Simulation summary

Within DFT-PBEsol, AgSnGe2Te4 [P2/m, No. 10] is found to have a cell volume V of 209.3 Å³ and a number of formula units Z of 1.
Within DFT-PBEsol, In4RhCu [I422, No. 97] is found to have a cell volume V (12 atoms) of 229.2 Å³.
Within SevenNet-l3i5 (machine-learned potential), Ni4TiSiO8 [F-43m, No. 216] is found to have a cell volume V of 566.8 Å³, a number of formula units Z of 4 and a volume per atom of 10.12 Å³.
V5AuC2 [Immm, No. 71] was studied in DFT-r2SCAN, where its cell volume V (Z = 2) equals 187.0 Å³.
Within r²SCAN+D3(BJ)-ATM, In5AlN6 [Cmmm, No. 65] is found to have a cell volume V of 286.0 Å³, a number of atoms in the cell of 24 and a volume per atom of 11.92 Å³.
Within DFT-PBE, CaZn9Co2 [P6/mmm, No. 191] is found to have a cell volume V of 175.4 Å³ and a number of formula units Z of 1.
BaSr2Te3 [P-3m1, No. 164] was studied in DFT-PBEsol, where its cell volume V equals 227.5 Å³ and its number of formula units Z equals 1.
Within DFT-r2SCAN, Zn2PbAs2 [P-3m1, No. 164] is found to have a cell volume V (5 atoms) of 110.7 Å³ and a volume per atom of 22.14 Å³.
Within DFT-PBEsol, HfGeSi2O8 [I-4m2] is found to have a cell volume V (24 atoms) of 242.4 Å³.
Within r²SCAN+rVV10, Bi2Sn2Se5 [C2/m, No. 12] is found to have a cell volume V of 535.0 Å³, a number of formula units Z of 2 and a volume per atom of 29.72 Å³.
arsenopyrite-type FeSbS was studied in r²SCAN+rVV10, where its cell volume V (Z = 4) equals 195.2 Å³ and its volume per atom equals 16.27 Å³.
DyTi2Co2 [Fmmm, No. 69] was studied in MACE-MPA-0 (machine-learned potential), where its cell volume V equals 341.2 Å³ and its number of formula units Z equals 4.
Within HISS, L12 ScGa3 [Pm-3m, No. 221] is found to have a cell volume V (Z = 1) of 67.02 Å³.
Within DFT-PBEsol, Mg3NbIr4 [Cmmm, No. 65] is found to have a cell volume V (16 atoms) of 239.4 Å³.
InAl2PBi2 [P3m1, No. 156] was studied in PET-MAD-S 1.6 (machine-learned potential), where its cell volume V (Z = 1) equals 179.2 Å³.
Zr5Ge3B [P6_3/mcm, No. 193] was studied in DFT-r2SCAN, where its cell volume V equals 324.5 Å³, its number of formula units Z equals 2 and its volume per atom equals 18.03 Å³.
Sr2PdAl2Ga [P-6m2, No. 187] was studied in DFT-PBEsol, where its cell volume V equals 151.0 Å³ and its number of formula units Z equals 1.
Within DFT-r2SCAN, Ta4C3N [Pm-3m, No. 221] is found to have a cell volume V (Z = 1) of 87.84 Å³.
PbTiN2 [P-6m2, No. 187] was studied in SevenNet-l3i5 (machine-learned potential), where its cell volume V equals 58.69 Å³ and its number of formula units Z equals 1.
Within DFT-r2SCAN, Na2HgGeTe4 [I-4, No. 82] is found to have a cell volume V (Z = 2) of 581.4 Å³.
Within r²SCAN+U, NiCr2Ti3(PO4)6 [P1, No. 1] is found to have a cell volume V of 441.0 Å³ and a number of atoms in the cell of 36.
Within HSEsol, KNa2Be3Sb3 [P3m1, No. 156] is found to have a cell volume V (9 atoms) of 218.1 Å³.
W6PCl17 [C2, No. 5] was studied in r²SCAN+U+rVV10, where its cell volume V equals 1131 Å³, its number of atoms in the cell equals 48 and its volume per atom equals 23.57 Å³.
Fr2NaLiSe2 [P-4m2, No. 115] was studied in PET-MAD-S 1.6 (machine-learned potential), where its cell volume V equals 196.2 Å³ and its number of formula units Z equals 1.